Simulation summary

| Compound | Symmetry | Theory | Result |
|---|---|---|---|
| Np3Rh4P4 | Immm | r2SCAN | volume of the unit cell 371.6 Å³; number of atoms in the cell 22 |
| Li5InO4 | P2/m | SevenNet-l3i5 (machine-learned potential) | volume of the conventional unit cell (Z = 1) 95.39 Å³ |
| Ga4Sb3As | P-43m | PBEsol | conventional cell volume 216.2 Å³; number of formula units Z 1 |
| Ag4CuCl5 | R3m | MACE-MPA-0 (machine-learned potential) | unit cell volume (hexagonal axes) 784.3 Å³; number of atoms in the cell 30; volume per atom 26.14 Å³ |
| LaZrNbO6 | P-31c | r2SCAN | cell volume V 259.4 Å³; number of atoms in the cell 18 |
| CaGe(BO3)2 | R-3 | HSE06 | unit cell volume (hexagonal axes) 300.9 Å³; number of formula units Z 3 |
| Mg3Ir2PdIn3 | P-62m | r2SCAN+SOC | cell volume V 161.6 Å³; number of formula units Z 1 |
| (NH4)2PuCl6 | Fm-3m | r2SCAN+rVV10 | cell volume (Z = 4) 1043 Å³ |
| InCu3S2 | C2/m | r2SCAN0 | unit cell volume 439.0 Å³; number of atoms in the cell 24 |
| LiCdBO3 | P-1 | r2SCAN | unit-cell volume (12 atoms) 131.4 Å³ |
| Ga2Al2P3Sb | P3m1 | SevenNet-0 (machine-learned potential) | volume of the unit cell (8 atoms) 180.8 Å³ |
| LiScRhSb | F-43m | r2SCAN50 | unit-cell volume (Z = 4) 254.1 Å³ |
| fcc In | - | r2SCAN | volume of the unit cell 104.8 Å³; number of atoms in the cell 4; volume per atom 26.21 Å³ |
| HfNb2 | Cmmm | PBEsol | volume of the conventional unit cell 225.5 Å³; number of atoms in the cell 12 |
| Sr12Ag2AlIn | Cmmm | r2SCAN | volume of the unit cell (32 atoms) 1383 Å³; volume per atom 43.22 Å³ |
| La8P3I9 | C2/m | r2SCAN+rVV10 | unit-cell volume 1447 Å³; number of atoms in the cell 40 |